Calculated properties

At the PBEsol level, monoclinic AgBaI2Br (#5) shows a lowest optical phonon frequency at Γ (imaginary shown as negative) of 23.67 cm^-1, an average ε_∞ of 4.474 and a zero-frequency electronic refractive index (directional average) of 2.115.
At the LDA+SOC level, trigonal ReZrSe3Te (#156) (pressurized to 4 GPa) shows a theoretical energy gap of 0.00 eV.
According to r2SCAN, the (110) surface of MgBeSn2P4 (I-4) (ending in BeSnP2 over P, from the bulk band edges) has a surface IP of 5.74 eV.
At the r2SCAN level, tetragonal Ga4AuPd3Y2 (#115) shows a modulus of rigidity of 19.9 GPa, a Young's modulus E of 56.5 GPa, a transverse contraction ratio of 0.42, a mass density of 8.67 g/cm³, a modulus of hydrostatic compression of 113 GPa and a universal anisotropy index (5G_V/G_R + K_V/K_R − 6) of 2.9.
According to r2SCAN, AlIr deposited on SiO2 (remark: a learned potential made the glass) has an effective gate work function φ_m,eff of 4.14 eV, a work function of the separated electrode of 4.29 eV and a work of separation W_sep without relaxation of 1.17 J m-2.
At the HISS level, TiRhCu (C2/c) shows an electronic density of states near the Fermi level (within about 0.2 eV) of 0.271 states/eV per atom.
At the r2SCAN level, orthorhombic AlPt3V12 (#47) shows a V_zz(Al) of 0.26 ×10²¹ V/m², a (V_xx − V_yy)/V_zz at the Al site of 0.12, a magnitude of e²qQ/h at the Al site of 0.936 MHz and a highest zero-field quadrupole resonance frequency of the Al nuclei of 0.280 MHz.
At the r2SCAN level, tetragonal Mg2As (#139) shows an Im ε_inter at ħω = 0.5 eV of 0.04, an Im ε_inter at ħω = 0.75 eV of 0.10, an Im ε_inter at ħω = 1 eV of 0.40, an Im ε_inter at ħω = 1.25 eV of 1.4, an Im ε_inter at ħω = 1.5 eV of 4.9 and an Im ε_inter at ħω = 2 eV of 14.
At the r2SCAN level, orthorhombic AgYSrSe2S (#63) (at 300 kelvin) shows a Λ_median of heat-carrying phonons of 15 nm, a median velocity of the phonons responsible for heat conduction of 2.0 km/s and a κ-weighted median phonon relaxation time of 7.7 ps.
At the r²SCAN+rVV10 level, rhombohedral Ga3Y8Te4S (#166) shows a Te 5s electron count per atom (filled states) of 1.6, a DOS-weighted average of E − E_F over occupied Te 5s states of -12.12 eV, a Te 5p electron count per atom (filled states) of 4.5, a DOS-weighted average of E − E_F over occupied Te 5p states of -3.74 eV, a S 3p electron count per atom (filled states) of 4.7 and a DOS-weighted average of E − E_F over occupied S 3p states of -4.72 eV.
Measurements on AlBiO3 (perovskite, R3c) find a density of 8.201 g/cm³ (from unit-cell volume). At the r2SCAN level, monoclinic AlBiO3 (#15) shows a distance to the convex hull of 67 meV atom⁻¹, a cohesive energy E_c of 5.13 eV per atom, a mass density of 8.58 g/cm³ and a ΔE_f with SOC of -2.153 eV per atom.
According to r2SCAN, monoclinic In2Ag5F12 (#12) has a magnetic moment per atom of 0.05 μB per atom.
At the r2SCAN level, tetragonal AlGa9In2 (#123) shows a R at λ = 450 nm of 89 %, a R at λ = 550 nm of 89 %, a R at λ = 633 nm of 89 % and a R at λ = 650 nm of 88 %.
At the r2SCAN level, monoclinic Zr3HfMg2N6 (#5) shows a minimum ħω_p over polarizations of 4.77 eV, a plasma frequency anisotropy ω_p,mid/ω_p,max along the principal axes of 0.93, a fraction of incident solar radiation absorbed by a flat surface of 51 %, a light transmittance τ_v of a layer of thickness 200 nm under daylight illumination of 10 %, a −ε_1/ε_2 at 555 nm of 0.00 and a reflectivity at 555 nm of 8 %.
According to PBEsol, tetragonal Au4Nb (#87) (remark: without LO-TO splitting) has an ω_max(Γ) of 166 cm^-1.
At the r²SCAN+SOC level, negative charge carriers (e⁻) in hexagonal Sn3Mg2O8 (#186) shows a maximum PF/τ at 300 K of 2.3 ×10¹⁰ W/(m K² s), a maximum PF/τ at 600 K of 6.3 ×10¹⁰ W/(m K² s) and a maximum PF/τ at 900 K of 11 ×10¹⁰ W/(m K² s).
According to r2SCAN, orthorhombic PdZr3 (#63) has a C44 of 31.7 GPa, a C55 of 44.7 GPa and a C66 of 26.0 GPa.
At the r²SCAN+rVV10 with HSE06 band edges level, a K vacancy (VK) in triclinic AlK3As2 (#2) (Wyckoff 2i, x = 0.22, y = 0.58, z = 0.26, growth conditions giving the defect its lowest formation energy) (remark: further charges may be stable) shows a formation energy at the VBM for charge state 0 of 0.39 eV and a formation energy at the VBM for charge state -1 of 0.77 eV.
According to r2SCAN, trigonal BaZrP2O8 (#147) has a ⟨q_Bader⟩(Ba) of 1.72 e, a ⟨q_Bader⟩(Zr) of 2.81 e, a ⟨q_Bader⟩(P) of 3.89 e and a ⟨q_Bader⟩(O) of -1.54 e.
According to r2SCAN, Ti2AuB2 (Cmmm) has a free-carrier plasma energy without interband screening of 4.15 eV, a smallest eigenvalue of the unscreened plasma frequency tensor of 3.70 eV, a lowest-energy plasmon of 18.31 eV, a solar absorptivity of the opaque material of 47 %, a fraction of daylight transmitted by a 10-nm-thick film of 25 % and a hyperbolic spectral bandwidth Δ(ħω) of 0.00 eV.
At the r2SCAN level, 6H hexagonal perovskite Ta2SrBa3O9 shows a hole effective mass m_h* in the (001) plane of 9.5 m0 and a hole effective mass along the c axis of 30 m0.
According to r²SCAN with hybrid band edges, the Y0.7Mg0.3O1.35–GaN interface (remark: a learned potential made the glass) has a valence-edge offset (barrier for holes) of 1.123 eV.
At the r2SCAN level, tetragonal Rh4Ba2Sb3As (#115) shows an electronic density of states at the Fermi level N(E_F) of 0.53 per eV per atom.
At the r²SCAN+rVV10 with HSE06 band edges level, a Se vacancy (VSe) in monoclinic Al2Se3 (#9) (Wyckoff site 4a, x = 0.14, y = 0.42, z = 0.36) shows a transition level ε(0/-2) measured from the VBM of 2.69 eV.
According to r2SCAN, orthorhombic ZnAuZrHf (#38) has a formation enthalpy of -0.39 eV per atom.
At the r²SCAN+SOC level, trigonal RbCsB2Br8 (#147) shows a SOC-induced valence-band spin splitting of 0.00 meV, a valence-band spin-splitting coefficient α of 0.00 eV Å, a magnitude of the conduction-band spin splitting of 0.00 meV and a linear spin-splitting coefficient of the conduction band of 0.00 eV Å.
At the PBEsol level, tetragonal CuZr2Hf (#123) shows a lowest optical phonon frequency at Γ (imaginary shown as negative) of 94.30 cm^-1, a basal-plane ρ_e-ph at 300 K of 31.99 micro-ohm cm, a 300 K lattice-scattering resistivity along c of 49.46 micro-ohm cm, an electron-phonon coupling strength λ of 0.406 and an electronic MFP λ_e (T = 300 K) of 4.611 nm.
At the r²SCAN+U and HSE06 level, orthorhombic Ti2MnO5 (#63) shows a low-frequency dielectric constant of 23.6.
According to PET-OMAD-S (machine-learned potential), monoclinic CsI2 (#12) (-1% biaxial strain parallel to (100)) has a volume of 50.6 Å³ per atom.
At the r²SCAN+rVV10 with HSE06 band edges level, Fm-3m PbSe(110) on I-42d CuAlS2(110) shows a valence-band edge of PbSe above that of CuAlS2 of 0.52 eV.
According to HSE06+D3(BJ), trigonal Zr3HfSTe7 (#156) (pressurized to 1.5 GPa) has an electronic density of states near the Fermi level (within about 0.4 eV) of 0.182 states/eV per atom.
According to r²SCAN with HSE06 band edges, interstitial S (S_i) in orthorhombic Mg3SeS2 (#71) has a transition level ε(+1/0) measured from the VBM of 0.63 eV and a transition level ε(+1/0) measured down from the CBM of 2.60 eV.